Calculated properties

Hf18.18Si18.18O45.45N18.18 glass, interstitial hydrogen, site-averaged, EF at the VBM, chemical potential referenced to molecular H2
functional: hybrid DFT (HSE06)
remark: this method failed its lab check in oxides; a learned potential made the glass
formation energy (charge +1): -2.43 eV
formation energy (charge -1): 3.36 eV

La2WO6 (Pmn21), F on O's site, site 2a at 0 0.01 0.54
functional: r2SCAN with HSE06 band edges
remark: further charges may be stable
zero phonon line (hole capture at charge 0): 3.52 eV
relaxation energy (hole capture at charge 0): 1.04 eV
mean phonon energy (hole capture at charge 0): 73 meV
lower bound on the Huang Rhys factor (hole capture at charge 0): 14.2
classical barrier to nonradiative capture (hole capture at charge 0): 1.49 eV
emission peak if radiative (hole capture at charge 0): 2.48 eV

TbCd3 (P63/mmc)
functional: isotropic Eliashberg theory in PBEsol
superconducting temperature by isotropic Eliashberg theory: 0.2 K

orthorhombic F2LaS2Sb (#31), biaxial ε∥ = +0.75%, (001) plane
functional: DFT (PBEsol)
energy relative to the unstrained cell: 0.746 meV/atom
mean in-plane stress, positive in tension: 0.842 GPa

monoclinic B6Ba3H2O13 (#7), 600 K
functional: DFT (r2SCAN)
lattice thermal conductivity: 1.2 W/(m K)
isotopically pure lattice thermal conductivity: 1.2 W/(m K)
lattice thermal conductivity in 100 nm grains: 1.1 W/(m K)
lattice thermal diffusivity: 0.42 mm²/s
isochoric heat capacity: 2.85 MJ/(m³ K)
heat capacity weighted anharmonic linewidth percent of frequency: 7.5

rhombohedral Al3CuHfSc (#166)
functional: DFT (r2SCAN)
bulk modulus: 115 GPa

rhombohedral Cu3IrSc4 (#166)
functional: DFT (r2SCAN)
electrons per atom (filled shells, Sc 3d): 1.9
band centre from the Fermi level (filled shells, Sc 3d): -2.20 eV
electrons per atom (filled shells, Ir 5d): 8.1
band centre from the Fermi level (filled shells, Ir 5d): -3.01 eV
electrons per atom (filled shells, Cu 3d): 9.7
band centre from the Fermi level (filled shells, Cu 3d): -3.35 eV

tetragonal Cl2Cs2F2Pb (#139)
functional: DFT (r2SCAN)
remark: without LO-TO splitting
top optical phonon: 186 cm-1

tetragonal BaGe2Mn2 (#139), double counting: fixed, bands: r2scan, kelvin: 600, wavelength: 5000
functional: r2SCAN+DMFT at 600 K with a fixed double counting, paramagnetic, from the conductivity under 0.5 eV
plasma energy of the conductivity under 0.5 eV by DMFT: 2.54 eV

Y3Si5 on a Cd2SeTe(110) substrate
functional: r2SCAN with HSE06 band edges
remark: this method failed a lab check: a barrier's change between two contacts on one III–V crystal; this method failed a lab check: a barrier's change between two nitrides or other such compounds on Si or Ge
electron barrier: -0.375 eV
hole barrier: 1.47 eV

crystalline Mo3Au gate on ZrO2, interfacial oxygen 4.5 nm⁻²
functional: r2SCAN with HSE06 band edges
remark: a learned potential made the glass; doubtful
hole barrier: 3.221 eV

SrCaCoAlO5 (P212121)
functional: DFT (r2SCAN)
energy of formation: -2.7 eV/atom